First-principles data

AuIn$_2$ with Pd substituted for 3 of the 7 Au atoms and Ga for 3 of the 14 In atoms; DFT (r2SCAN); volume change on forming from the elements: -0.81 %; heat of formation: -0.3639 eV/atom; energy above competing phases: 0.0210 eV/atom